DFT results

formula & symmetry & case & theory & remark & result \\
\hline
Ir$_2$SnPb$_3$ & Pn$\bar{3}$m, #224 & - & r2SCAN meta-GGA & - & softest optical mode frequency at q = 0 (negative if unstable) 44.49 cm⁻¹ \\
RbAgHfSeS$_2$ & P2$_1$/m, #11 & - & r2SCAN+rVV10 & - & nearest-neighbour bond length d(Hf–S) 2.50 angstrom; nearest-neighbour bond length d(Ag–Se) 2.58 angstrom; nearest-neighbour bond length d(Rb–S) 3.31 angstrom \\
amorphous Ga60Sn16In13Zn11 oxide & - & - & r2SCAN+rVV10 & a learned potential made the glass & mass per unit volume 5.768 g/cm³; elastic modulus 115.873 GPa; mean cation coordination number 4.878; mean bond length 1.970 angstrom; ΔE$_{form}$ -1.891 eV per atom \\
Rb$_4$GeSe$_4$ & P4$_2$/nmc, #137 & - & r2SCAN+rVV10 & - & electron band mass 0.47 m_0 \\
C$_{13}$H$_{11}$N$_3$O$_2$Os & P$\bar{1}$, #2 & - & r2SCAN+rVV10 & - & nearest-neighbour bond length d(C–H) 1.08 angstrom; nearest-neighbour bond length d(C–O) 1.16 angstrom; nearest-neighbour bond length d(C–N) 1.35 angstrom; nearest-neighbour bond length d(Os–C) 1.85 angstrom \\
sodium diselenide (NaSe) & P6$_3$/mmc, #194 & As$_{Se}$, site fraction 1/16 & SevenNet-0 (machine-learned potential) & - & substitutional energy 1.10 eV \\
α-quartz silica & - & Cd$_{Si}$ & r2SCAN with HSE06 band edges & further charges may be stable & number of unpaired electrons in the 0 charge state 2; number of unpaired electrons in the -1 charge state 1; number of unpaired electrons in the -2 charge state 0.00 \\
Sr$_4$SnSe$_5$ & R$\bar{3}$m, #166 & - & PET-MAD-S 1.6 (machine-learned potential) & - & second-order elastic constant C$_{44}$ 37.67 GPa; Poisson's ratio (Hill) 0.232; longitudinal sound speed in the polycrystalline material 4.240 km/s; polycrystalline shear wave velocity 2.505 km/s; Θ$_D$ (elastic) 265.1 K \\
Cr$_5$FeRh$_6$ & Immm, #71 & - & r2SCAN meta-GGA & - & highest spin moment in any atom-centred sphere 3.22 μB \\
Si$_7$C & Pmm2, #25 & -1.6% axial strain in the [100] direction & PET-MAD-S 1.6 (machine-learned potential) & - & cell volume per atom 17.1 Å³/atom \\
copper(II) tantalate (CuTa$_2$O$_6$) & P$\bar{1}$, #2 & - & r2SCAN+U & - & E$_{hull}$ 60 meV per atom; crystal density 7.75 g/cm³; formation energy E$_f$ calculated with spin–orbit coupling (SOC) -2.610 eV per atom \\
WMo$_3$Se$_2$S$_6$ & P$\bar{6}$m2, #187 & - & r2SCAN meta-GGA & signs depend on the cell's orientation & NLO coefficient d22 -1.88 pm/V \\
CoAgAl$_2$ & P4/mmm, #123 & - & r2SCAN meta-GGA & - & imaginary part of the interband dielectric function at 3 eV 14; imaginary part of the interband dielectric function at 5 eV 10 \\
Ba$_6$As$_3$O & Cmc2$_1$, #36 & - & r2SCAN+rVV10 & - & Ba-projected mean phonon frequency 78 cm⁻¹; As-projected mean phonon frequency 107 cm⁻¹; O-projected mean phonon frequency 266 cm⁻¹ \\
Hg3ZnTe4 & I-42m & - & r2SCAN meta-GGA & - & λ (r2SCAN, 0.05 holes/atom) 0.157; logarithmic average phonon frequency ω$_{log}$ at 0.05 holes per atom in r2SCAN 5.6 meV; anisotropic T$_c$ at a doping of 0.05 holes per atom (r2SCAN) 0.0 K; r2SCAN T$_c$ for p-type doping of 0.05 holes per atom 0.0 K \\
In$_3$AlN$_3$P & P3m1, #156 & - & DFT (PBEsol) & - & cell volume per atom 16.5 Å³/atom \\
CaCo$_3$Cu$_5$ & Imm2, #44 & - & r2SCAN meta-GGA & - & crystal density 7.35 g/cm³; energy relative to competing phases 122 meV per atom; atomization energy per atom 3.93 eV per atom; DOS at the Fermi level 0.55 per eV per atom \\
CsLaS$_2$ & R$\bar{3}$m, #166 & - & r2SCAN+rVV10 & - & ∂E$_g$/∂p -31.3 meV/GPa; theoretical dE_g/d ln V 1.30 eV; theoretical rate of change of the minimum vertical gap with the natural logarithm of volume 1.83 eV; B 41.7 GPa \\
Y$_4$Sb$_2$S$_3$ & P$\bar{3}$m1, #164 & at the lattice parameters of Bi$_4$Sb$_2$S$_3$ & HSE06+D3(BJ) & doubtful: the gap is so narrow that the bands may be crossed or inverted & theoretical energy band gap 0.14 eV \\
AgHgAlF$_6$ & P$\bar{3}$1c, #163 & - & r2SCAN meta-GGA & - & E$_{hull}$ 50 meV per atom; atomization energy per atom 3.83 eV per atom; crystal density 5.93 g/cm³; formation energy E$_f$ calculated with spin–orbit coupling (SOC) -2.470 eV per atom \\
Ti$_3$Nb$_3$Al$_2$C$_4$ & P$\bar{3}$m1, #164 & - & PET-MAD-S 1.6 (machine-learned potential) & - & softest optical mode frequency at q = 0 (negative if unstable) 74.16 cm⁻¹ \\
Fe2Ni & C2/m & - & r2SCAN meta-GGA & - & magnetization M 2.14 Bohr magnetons per atom \\
Cu$_3$Ni$_3$Li$_2$ & R$\bar{3}$m, #166 & (2,2) superlattice & DFT (PBEsol) & - & mean density of states in a window of roughly ±0.4 eV centred on E$_F$ 0.870 states/eV per atom; spin polarization near E$_F$ -22.52 %; maximum site-projected spin moment 0.257 μB \\
FeCoAl$_2$ & I4/mmm, #139 & - & r2SCAN meta-GGA & - & cell volume per atom 11.9 Å³/atom \\